Computed values

compound; space group; theory; result
ZnPt2Lu; Fm-3m, cubic; r2SCAN; "cell volume V (Z = 4) 273.9 Å³; volume per atom 17.12 Å³"
Pd11CoSi4; Pm, monoclinic; r2SCAN; cell volume V (Z = 1) 229.4 Å³
PtIr2; I4/mmm, tetragonal; LDA; cell volume V (Z = 2) 84.88 Å³
Cs4BiNbBr4Cl8; C2/m; PBE; cell volume V (Z = 2) 1403 Å³
CoFe3Li4As4; Pban, orthorhombic; r2SCAN; "cell volume V (24 atoms) 370.8 Å³; volume per atom 15.45 Å³"
CuPt2Co; Pmmm, orthorhombic; SevenNet-l3i5 (machine-learned potential); cell volume V (4 atoms) 53.87 Å³
ZrTiPd; P4/nmm; r2SCAN-L; cell volume V (Z = 2) 108.8 Å³
AlGaZn2Zr2; P-6m2, hexagonal; PET-MAD-S 1.6 (machine-learned potential); cell volume V (6 atoms) 103.9 Å³